crystal; symmetry; case; method; remark; E_form (EF at midgap) [eV]
Lu₂O₁₁Ti₄; C2/c; Ti antisite on the Lu site (Ti(Lu)), in the growth limit that most favours this defect; r2SCAN with HSE06 band edges; further charges may be stable; -0.50
AgAs₂Ga₃Se₂; P4̄m2; O at the As position (O(As)), in the growth limit that most favours this defect; r2SCAN with HSE06 band edges; -; 2.28
Ag₄CdS₇Si₂; Cc; F at the S position (F(S)), 4a site (0.39, 0.2, 0.62), most favorable growth conditions for the defect; r2SCAN with HSE06 band edges; -; 1.12
Zn3TeSe2; Cc; interstitial H, in the growth that favours it most; r2SCAN+rVV10 with HSE06 band edges; -; 2.17
As₄In₂MgSn; I4̄2m; vanadium at the Sn position, in the growth limit that most favours this defect; r2SCAN+rVV10 with HSE06 band edges; -; 1.68
C-type scandium sesquioxide; -; Zr at the Sc position (Zr(Sc)), 8a site (0, 0, 0), most favorable growth conditions for the defect; r2SCAN with HSE06 band edges; -; -1.37
In₂Se₆Zn₃; R3; Al at the Zn position (Al(Zn)), in the growth limit that most favours this defect; r2SCAN+rVV10 with HSE06 band edges; -; -0.16
trilithium borate (Li₃BO₃); P2₁/c; Co at the Li position (Co(Li)), 4e (0.01, 0.23, 0.48), under optimal growth conditions for forming this defect; r2SCAN with HSE06 band edges; -; 1.78
In₄O₉Sc₂; P3̄c1; interstitial O (Oᵢ), in the growth limit that most favours this defect; r2SCAN with HSE06 band edges; -; 2.91
HfO₈Zr₃; I4̄2m; O vacancy (V(O)), 8i site at (0.25, 0.25, 0.1), under the growth conditions most favorable for the defect; r2SCAN with HSE06 band edges; further charges may be stable; -2.30
Cd₃S₂Te; Fdd2; Te antisite on the Cd site (Te(Cd)), Wyckoff site 16b, x = 0.02, y = 0.08, z = 0.51, growth conditions minimizing the defect formation energy; r2SCAN+rVV10 with HSE06 band edges; -; 1.73
Al₄InSb₅; Imm2; interstitial Al (Alᵢ), in the growth limit that most favours this defect; r2SCAN+rVV10 with HSE06 band edges; -; 2.70
full-Heusler Ru₂SnTi; -; Sb at the Sn position (Sb(Sn)), in the growth limit that most favours this defect; r2SCAN with HSE06 band edges; further charges may be stable; 0.28
As₄CdGe₂Mg; I4̄; Li at the Cd position (Li(Cd)), in the growth limit that most favours this defect; r2SCAN+rVV10 with HSE06 band edges; -; 0.56
CdSTe₄Zn₄; Imm2; S antisite on the Te site (S(Te)), 4d position, fractional coordinates 0, 0.1, 0.3, optimal growth conditions for forming this defect; r2SCAN+rVV10 with HSE06 band edges; -; 0.36
CFN₂Y; P2₁/m; Si at the N position (Si(N)), Wyckoff position 2e at (0.56, 0.25, 0.78), chemical potentials fixed by the host's decomposition products; r2SCAN with HSE06 band edges; further charges may be stable; 7.32
KB21H18; C2; B vacancy, site 4c at 0.24 0.19 0.37, in equilibrium with the phases into which the crystal would decompose; r2SCAN with HSE06 band edges; -; 1.64
Ag₂BaSe₄Sn; I222; H in an interstitial position (Hᵢ), in the growth limit that most favours this defect; r2SCAN+rVV10 with HSE06 band edges; -; 1.32
Cu₂S₂SeSi; Imm2; Al at the Si position (Al(Si)), in the growth limit that most favours this defect; r2SCAN with HSE06 band edges; -; 0.28
Ca3InP3; Pnma; interstitial P, in the growth that favours it most; r2SCAN with HSE06 band edges; further charges may be stable; 1.67
alpha-germanium(II) telluride; -; As in an interstitial position (Asᵢ), in the growth limit that most favours this defect; r2SCAN+rVV10 with HSE06 band edges; -; 2.01
As₃Ga₅S₃; Pmm2; As antisite on the Ga site (As(Ga)), 1a site (0, 0, 0), most favorable growth conditions for the defect; r2SCAN with HSE06 band edges; further charges may be stable; 1.75
N₃TaZn₂; Cmc2₁; N antisite on the Zn site (N(Zn)), chemical potentials set by the host's decomposition products; r2SCAN with HSE06 band edges; -; 5.92
BCaGaO₄; Ccc2; O vacancy (V(O)), position 8d, fractional coordinates 0.15, 0.37, 0.73, growth limit with the lowest E_form for this defect; r2SCAN with HSE06 band edges; further charges may be stable; 1.13
copper zinc silicon selenide (Cu₂ZnSiSe₄); Pmn2₁; Cu vacancy (V(Cu)), in the growth limit that most favours this defect; r2SCAN with HSE06 band edges; -; -0.05
Au₃Bi₄Y₃; I4̄3d; Te at the Bi position (Te(Bi)), in the growth limit that most favours this defect; r2SCAN+rVV10 with HSE06 band edges; -; 0.73
CdHgMg₂S₄; I4̄2m; Cd antisite on the Hg site (Cd(Hg)), in the growth limit that most favours this defect; r2SCAN with HSE06 band edges; -; -0.08
GaAl2Sb3; Cc; Sb on Al's site, site 4a at 0.0 0.42 1.0, in the growth that favours it most; r2SCAN+rVV10 with HSE06 band edges; -; 1.72
Sr2AlNbO6; Fm-3m; La on Sr's site, in the growth that favours it most; r2SCAN with HSE06 band edges; further charges may be stable; -1.27
normal spinel Mg2TiO4; Fd-3m; interstitial Mg, in the growth that favours it most; r2SCAN with HSE06 band edges; further charges may be stable; 1.69
GeMg₂N₄Sn; Pmn2₁; Al at the Mg position (Al(Mg)), chemical potentials set by the host's decomposition products; r2SCAN with HSE06 band edges; -; -0.05
roterbärite (BiCuPdSe₃); -; H in an interstitial position (Hᵢ), in the growth limit that most favours this defect; r2SCAN with HSE06 band edges; further charges may be stable; 1.24